Q: What does r²SCAN, static, by perturbation theory give for LiGeCl3 (space group P63)?
A: The powder-averaged static d is 4.52 pm/V and the largest static d for like polarisations is 5.79 pm/V.